Calculated properties

compound & space group & functional & result \\
\hline
rhodium antimonide (Rh2Sb) & Pnma & r²SCAN & elastic constant C44 44.8 GPa; elastic constant C55 51.7 GPa; elastic constant C66 72.1 GPa \\
zinc vanadium tungsten oxide (Zn2VWO6) & P21/c & r2SCAN+U & elastic constant C11 322 GPa; elastic constant C12 159 GPa; elastic constant C13 132 GPa; elastic constant C22 381 GPa; elastic constant C23 130 GPa; elastic constant C33 311 GPa \\
half-Heusler MgPtSb & F-43m & r²SCAN & elastic constant C11 150 GPa; elastic constant C12 82.7 GPa; elastic constant C44 41.4 GPa \\
calcium gold germanide (Ca2Au6Ge3) & P-62m & r²SCAN & elastic constant C11 122 GPa; elastic constant C12 84.7 GPa; elastic constant C13 51.9 GPa; elastic constant C33 120 GPa; elastic constant C44 10.3 GPa \\
Zn-Ga-Sn compound ZnGa6Sn & P-1 & r²SCAN & elastic constant C24 9.8 GPa; elastic constant C25 -5.3 GPa; elastic constant C26 -8.2 GPa; elastic constant C34 -3.4 GPa; elastic constant C35 2.4 GPa; elastic constant C36 2.9 GPa \\
lanthanum gallium telluride (LaGaTe2) & P21/m & r2SCAN+rVV10 & elastic constant C46 -7.5 GPa \\
gadolinium tungsten oxide (Gd2W4O15) & P-1 & r²SCAN & elastic constant C45 -0.1 GPa; elastic constant C46 5.9 GPa; elastic constant C56 3.7 GPa \\
Sr6PdN & C2/m & r2SCAN+rVV10 & elastic constant C46 -2.8 GPa \\
calcium bismuth chromium oxide (CaBiCr2O8) & F222 & r2SCAN+U & elastic constant C11 232 GPa; elastic constant C12 70.3 GPa; elastic constant C13 71.5 GPa; elastic constant C22 107 GPa; elastic constant C23 93.7 GPa; elastic constant C33 112 GPa \\
Sr2Ca6Pt & Fm-3m & r²SCAN & elastic constant C11 24.6 GPa; elastic constant C12 14.2 GPa; elastic constant C44 14.3 GPa \\
LaAu2(SO4)4 & C2/m & r²SCAN & elastic constant C11 61.9 GPa; elastic constant C12 24.2 GPa; elastic constant C13 13.7 GPa; elastic constant C22 124 GPa; elastic constant C23 39.8 GPa; elastic constant C33 68.4 GPa \\
Mg-Pd-Au compound Mg8Pd2Au & C2/m & r²SCAN & elastic constant C46 2.8 GPa \\
calcium magnesium copper germanide (CaMg2Cu2Ge2) & R-3m & r²SCAN & elastic constant C11 166 GPa; elastic constant C12 41.7 GPa; elastic constant C13 25.4 GPa; elastic constant C33 97.8 GPa; elastic constant C44 36.2 GPa; elastic constant C14 8.0 GPa \\
La-Ir-Ga compound La3Ir3Ga & Cmcm & r²SCAN & elastic constant C44 32.8 GPa; elastic constant C55 13.5 GPa; elastic constant C66 20.4 GPa \\
BaRuIrB2 & I-4m2 & r²SCAN & elastic constant C11 208 GPa; elastic constant C12 39.0 GPa; elastic constant C13 68.0 GPa; elastic constant C33 121 GPa; elastic constant C44 21.7 GPa; elastic constant C66 123 GPa \\
Ti6IrN & P-1 & r²SCAN & elastic constant C11 297 GPa; elastic constant C12 90.3 GPa; elastic constant C13 90.5 GPa; elastic constant C22 290 GPa; elastic constant C23 99.3 GPa; elastic constant C33 286 GPa \\
La4AuAl12 & Im-3m & r²SCAN & elastic constant C11 139 GPa; elastic constant C12 40.9 GPa; elastic constant C44 57.8 GPa \\
VCoRuRh & Pmmm & r²SCAN & elastic constant C11 352 GPa; elastic constant C12 216 GPa; elastic constant C13 215 GPa; elastic constant C22 334 GPa; elastic constant C23 162 GPa; elastic constant C33 390 GPa \\
Hf-Ir-Pt-Zn compound HfIrPtZn & I-4m2 & r²SCAN & elastic constant C11 275 GPa; elastic constant C12 179 GPa; elastic constant C13 183 GPa; elastic constant C33 312 GPa; elastic constant C44 105 GPa; elastic constant C66 142 GPa \\
Ta-Nb-Pd compound Ta4Nb5Pd2 & P-1 & r²SCAN & elastic constant C44 53.5 GPa; elastic constant C55 56.6 GPa; elastic constant C66 55.8 GPa; elastic constant C14 -0.8 GPa; elastic constant C15 -4.7 GPa; elastic constant C16 0.6 GPa \\
ordered CdTe0.5Se0.5 & P-4m2 & r2SCAN+rVV10 & elastic constant C11 71.7 GPa; elastic constant C12 30.2 GPa; elastic constant C13 42.4 GPa; elastic constant C33 57.4 GPa; elastic constant C44 19.5 GPa; elastic constant C66 8.1 GPa \\
strontium copper manganese oxide (Sr3CuMnO6) & C2/c & r2SCAN+U & elastic constant C46 -8.4 GPa \\
platinum chromium oxide (PtCr2O8) & C2/m & r2SCAN+rVV10 & elastic constant C11 81.2 GPa; elastic constant C12 30.6 GPa; elastic constant C13 17.7 GPa; elastic constant C22 172 GPa; elastic constant C23 21.5 GPa; elastic constant C33 31.9 GPa \\
Mg-Rh-Cu compound Mg3Rh2Cu & P4/mmm & r²SCAN & elastic constant C11 156 GPa; elastic constant C12 91.7 GPa; elastic constant C13 74.9 GPa; elastic constant C33 172 GPa; elastic constant C44 64.9 GPa; elastic constant C66 84.8 GPa \\
ZnP4O11 & P-1 & r²SCAN & elastic constant C45 -0.3 GPa; elastic constant C46 0.1 GPa; elastic constant C56 1.6 GPa \\
SnSeS & C2/m & r2SCAN+rVV10 & elastic constant C46 -3.6 GPa \\
Ba2As6O11 & P1 & r²SCAN & elastic constant C11 104 GPa; elastic constant C12 29.2 GPa; elastic constant C13 23.8 GPa; elastic constant C22 52.8 GPa; elastic constant C23 13.7 GPa; elastic constant C33 41.0 GPa \\
lanthanum cobalt oxide (LaCo3O6) & C2/m & r2SCAN+U & elastic constant C46 25.8 GPa \\
aluminum germanide (AlGe) & Cmc21 & r²SCAN & elastic constant C44 46.2 GPa; elastic constant C55 14.6 GPa; elastic constant C66 24.9 GPa \\
hexagonal K2SiF6 & - & r²SCAN & elastic constant C11 54.8 GPa; elastic constant C12 21.4 GPa; elastic constant C13 18.4 GPa; elastic constant C33 48.5 GPa; elastic constant C44 14.7 GPa \\
X2-Lu2SiO5 & - & r²SCAN & elastic constant C46 13.6 GPa \\
CaMnOSe & Cmc21 & r2SCAN and HSE06 & elastic constant C44 23.5 GPa; elastic constant C55 25.3 GPa; elastic constant C66 39.6 GPa \\